Calculated properties

CuAuSr2 (space group No. 160) by GGA-PBEsol → unit cell volume (hexagonal axes, 12 atoms) 386.7 Å³, volume per atom 32.22 Å³
Ir2Ca2Li (space group No. 15) by r²SCAN → unit cell volume 408.6 Å³, number of atoms in the cell 20, volume per atom 20.43 Å³
TiZr2C3 (space group No. 139) by LDA → unit cell volume 139.2 Å³, number of formula units Z 2
GeBi3SbTe7 (space group No. 156) by rev-vdW-DF2 → unit cell volume 395.2 Å³, number of formula units Z 1
Fe2Al3Si (space group Fd-3m) by SevenNet-l3i5 (machine-learned potential) → unit cell volume (Z = 16) 1249 Å³
H4P3O2Cl7 (space group No. 1) by r²SCAN+D4 → unit cell volume (Z = 1) 362.4 Å³
Zr3Mg (space group No. 221) by PET-OMat-S (machine-learned potential) → unit cell volume (Z = 1) 89.61 Å³
SnPt2SSe5 (space group P3m1) by rev-vdW-DF2 → unit cell volume 198.0 Å³, number of atoms in the cell 9, volume per atom 22.00 Å³
InPdMgSb3 (space group No. 160) by r²SCAN+rVV10 → unit cell volume (hexagonal axes, 18 atoms) 478.6 Å³, volume per atom 26.59 Å³
CoSb3 (space group No. 204) by MS2 → unit cell volume 733.4 Å³, number of atoms in the cell 32
SnTl2TeBr2 (space group No. 156) by r²SCAN → unit cell volume (6 atoms) 215.5 Å³
SrBa3Ge2Se8 (space group No. 6) by PET-OMat-S (machine-learned potential) → unit cell volume 446.4 Å³, number of formula units Z 1, volume per atom 31.89 Å³
Mg2O2F5 (space group No. 65) by r²SCAN → unit cell volume (Z = 2) 197.5 Å³
ZrTiSi2 (space group Pmc21) by r²SCAN → unit cell volume 130.5 Å³, number of formula units Z 2, volume per atom 16.31 Å³
bilayer Ruddlesden–Popper Co2La3O7 by r²SCAN → unit cell volume 294.7 Å³, number of formula units Z 2
Pd3Pt2Si4 (space group No. 156) by HISS → unit cell volume (Z = 1) 141.4 Å³, volume per atom 15.72 Å³